First-principles data

Calculations on PtPd5GeSi2 in Amm2, orthorhombic with MACE-MPA-0 (machine-learned potential) yield a unit cell volume of 269.0 Å³ and a number of atoms in the cell of 18. With rev-vdW-DF2, we obtain for PbGe2Te4 in R-3m, rhombohedral a unit cell volume (hexagonal axes) of 615.7 Å³ and a number of atoms in the cell of 21. With optB88-vdW, we obtain for Ba2SrSO6 in Fm-3m, cubic a volume of the unit cell (Z = 4) of 561.8 Å³. With DFT (r2SCAN), we obtain for rorisite (calcium fluorochloride) in P4/nmm, tetragonal a conventional cell volume of 102.8 Å³ and a number of atoms in the cell of 6. With DFT (r2SCAN), we obtain for Y3Fe2Ga9 in Immm a unit cell volume of 491.7 Å³, a number of atoms in the cell of 28 and a volume per atom of 17.56 Å³. With DFT (r2SCAN), we obtain for Ti5NbC3 in C2/m, monoclinic a unit cell volume (Z = 8) of 969.1 Å³. Calculations on RbScCoF6 in Imma, orthorhombic with PBE+U yield a volume of the unit cell (Z = 4) of 622.4 Å³. Calculations on HoVO3 in Pnma with r2SCAN+U yield a cell volume V of 221.6 Å³ and a number of atoms in the cell of 20. With DFT (r2SCAN), we obtain for Mn3B in Cmcm, orthorhombic a cell volume of 172.2 Å³ and a number of formula units Z of 4. With DFT-PBEsol, we obtain for LaPd3Ni2 in P6/mmm, hexagonal a unit cell volume (6 atoms) of 97.64 Å³. With DFT-PBEsol, we obtain for Zr3SnO8 in Cm, monoclinic a unit cell volume (24 atoms) of 349.8 Å³. With DFT (r2SCAN), we obtain for V2FeIr in Immm a conventional cell volume of 104.3 Å³ and a number of formula units Z of 2. Calculations on In2Al3P2Sb3 in R3m, rhombohedral with PET-OMat-S (machine-learned potential) yield a volume of the unit cell (hexagonal axes) of 857.4 Å³, a number of formula units Z of 3 and a volume per atom of 28.58 Å³. Calculations on Ga5PAs4 in I-4, tetragonal with DFT (LDA) yield a unit cell volume (20 atoms) of 431.2 Å³. Calculations on FeCoPdNi in Pmmm, orthorhombic with SevenNet-l3i5 (machine-learned potential) yield a cell volume V (Z = 1) of 49.15 Å³. With DFT-PBE, we obtain for ZnBe2Cl6 in I-42d, tetragonal a volume of the conventional unit cell (Z = 4) of 877.7 Å³ and a volume per atom of 24.38 Å³. Calculations on PdPtGe in P-62m with DFT (r2SCAN) yield a cell volume V of 138.0 Å³ and a number of atoms in the cell of 9. Calculations on RbCdBiBr2Cl4 in C2 with hybrid DFT (HSE06) yield a volume of the conventional unit cell of 646.6 Å³ and a number of formula units Z of 2. With PBE+D3(BJ), we obtain for AuScCl4 in C2/m, monoclinic a unit-cell volume of 312.6 Å³ and a number of formula units Z of 2. Calculations on CsAgYCl6 in C2, monoclinic with r2SCAN+rVV10 yield a unit cell volume (Z = 2) of 607.5 Å³ and a volume per atom of 33.75 Å³. With r2SCAN+rVV10, we obtain for TlCo3S5 in C2/m a volume of the conventional unit cell of 592.9 Å³ and a number of formula units Z of 4. Calculations on Mg3Zn12GeF32 in Cmmm, orthorhombic with r2SCAN+rVV10 yield a volume of the conventional unit cell of 1105 Å³ and a number of atoms in the cell of 96. Calculations on SnGe5Si2 in P3m1, trigonal with DFT (r2SCAN) yield a unit cell volume of 187.8 Å³ and a number of formula units Z of 1. Calculations on Ni9ZnSb2 in P4/mmm, tetragonal with DFT-PBEsol yield a volume of the unit cell (12 atoms) of 142.9 Å³ and a volume per atom of 11.91 Å³.